Computed values

Crystal; Symmetry; System; Method; Remark; Result
SbO(AsO4); C2/c; -; HSE06; -; "electronic permittivity 3.20; refractive index 1.79; birefringence 0.086; reflectance below the gap 0.080; electronic polarisability 9.48 Å³ per formula unit"
KEuGeS4; P21, #4; -; r2SCAN; -; formation energy -1.3 eV/atom
In4C10F7; P1, #1; no spin; r2SCAN+rVV10; -; formation energy -1.2 eV/atom
SbB2O4F; P32, #145; -; r2SCAN; signs depend on the cell's orientation; "piezoelectric stress coefficient (e11) -0.24 C/m²; piezoelectric stress coefficient (e14) -0.12 C/m²; piezoelectric stress coefficient (e15) 0.74 C/m²; piezoelectric stress coefficient (e22) -0.37 C/m²; piezoelectric stress coefficient (e31) 0.48 C/m²; piezoelectric stress coefficient (e33) 1.03 C/m²"
YIrZn; Cmcm, #63; -; r2SCAN; -; "interband ε2 (0.5 eV) 78; interband ε2 (0.75 eV) 43; interband ε2 (1 eV) 28; interband ε2 (1.25 eV) 20; interband ε2 (1.5 eV) 17; interband ε2 (2 eV) 14"
monoclinic Cr5Te8; C2/m, #12; -; PBEsol+DMFT at 600 K with a fixed double counting, paramagnetic; -; "paramagnet's gap by DMFT 0.0 eV; largest instantaneous local moment along one axis by DMFT 3.71 μB; paramagnet's largest lasting local moment along one axis by DMFT 3.50 μB"
Rh2CuSi; Fm-3m, #225; -; r2SCAN; -; "permittivity at 633 nm (ε1) -0.15; permittivity at 633 nm (ε2) 22"
La3Au3Sb4; I-43d; -; r2SCAN and r2SCAN+rVV10; signs depend on the cell's orientation; electrons' part of the Pockels coefficient (r41) -0.22 pm/V
CaZnTi2O6; P42mc, #105; -; r2SCANh; without LO-TO splitting; highest zone-center phonon frequency 800 cm-1
Sc3VO6; R3, #146; -; AM05; -; calculated band gap 0.0 eV
SnGeTe2; Cm, #8; -; v2-sregTM; -; calculated band gap 0.3 eV
Li2MgN2H2; Pbcn, #60; -; r2SCAN + SOC; -; "valence spin splitting 0.00 meV; valence spin splitting coefficient α 0.00 eV Å; conduction spin splitting 0.00 meV; conduction spin splitting coefficient α 0.00 eV Å"
Na2AgPbF6; R3, #146; -; r2SCAN; -; "nearest neighbours (Na–F) 2.26 Å; nearest neighbours (Pb–F) 2.30 Å; nearest neighbours (Ag–F) 2.33 Å"
Y5Rh2Te; I4/mcm, #140; -; r2SCAN; -; "interband ε2 (0.5 eV) 51; interband ε2 (0.75 eV) 47; interband ε2 (1 eV) 34; interband ε2 (1.25 eV) 23; interband ε2 (1.5 eV) 22; interband ε2 (2 eV) 15"
MgPb2SnSe2S2; P2/m, #10; -; HSE06; -; volume 25 Å³/atom
CaGeP; P4/nmm; -; r2SCAN; -; "shear modulus 25.3 GPa; Young's modulus 65.5 GPa; Poisson ratio 0.29; density 3.49 g/cm³; hydrostatic bulk modulus 53.0 GPa"
La12Ni6Al; Im-3, #204; -; r2SCAN; -; electrons outside the atoms per formula unit 0.49
NaCuZrS3; Cmcm, #63; -; r2SCAN; -; "shear modulus 18.5 GPa; Young's modulus 49.1 GPa; Poisson ratio 0.33; density 3.87 g/cm³; hydrostatic bulk modulus 42.7 GPa; universal anisotropy index 22"
KH3P2O6; P21/c; -; r2SCAN + SOC; -; r2SCAN gap with the coupling 6.42 eV
film of Imma NiFe2O4 (100) [spinel (110)] on P-43m Cu3TaTe4 (110); -; -; r2SCAN+rVV10; -; "work of separation 1.08 J/m²; shortest distance across 1.95 Å; interface dipole 0.79 eV"
K2NaAlP2; Ibam, #72; -; r2SCAN+rVV10; -; "nearest neighbours (Al–P) 2.43 Å; nearest neighbours (Na–P) 2.85 Å; nearest neighbours (K–P) 3.27 Å"
Ni2SbTe; P-6m2, #187; -; r2SCAN; -; "reflectance (450 nm) 37 %; reflectance (550 nm) 60 %; reflectance (633 nm) 64 %; reflectance (650 nm) 65 %"
chalcopyrite CdGeAs2; I-42d; (103) surface; r2SCAN; -; surface energy 0.6 J/m2
K2Mg(NH2)4; P21/c, #14; -; r2SCAN; -; formation energy -0.5 eV/atom
C10H16O4; P-1, #2; -; r2SCAN+rVV10; -; formation energy -0.4 eV/atom
C17H21N; P-1, #2; -; r2SCAN+rVV10 shifted to the HSE06 gap; -; "refractive index at long wavelengths 1.70; electronic permittivity 2.90; refractive index at 589 nm 1.73; birefringence at long wavelengths 0.176; birefringence at 589 nm 0.200; Abbe number 35"
YIn(AsO4)2; I-4m2, #119; -; r2SCAN; signs depend on the cell's orientation; "piezoelectric strain coefficient (d15) 1.0 pC/N; piezoelectric strain coefficient (d31) 0.2 pC/N"
CaIn2F8; C2/m, #12; neodymium at the calcium position (Nd_Ca), in the growth that favours it most; r2SCAN with HSE06 band edges; -; formation energy with Fermi level in mid gap -1.21 eV
Ge3SiC4; P-6m2; -; GFN1-xTB (tight binding); doubtful: it relaxed to a cell whose proportions differ from the given one's by over 8%; volume 18 Å³/atom
CsZnGaAs2; Pnma; -; HSE06+D3; -; calculated band gap 0.9 eV
W4MoGe3; I4/mcm, #140; -; r2SCAN; -; "density of states within about 0.4 eV of the Fermi level 0.563 states/eV per atom; shear modulus (Hill average) 103.3 GPa; Young's modulus (Hill average) 272.8 GPa; elastic constant C11 410.6 GPa; elastic constant C12 207.3 GPa; elastic constant C13 166.8 GPa"
BaPd2Si; Pmmn, #59; -; r2SCAN; -; "quadrupole coupling size (Pd) 217 MHz; highest NQR line (Pd) 64.8 MHz; field gradient Vzz (Si) 2.30 ×10²¹ V/m²; field gradient's asymmetry (Si) 0.08"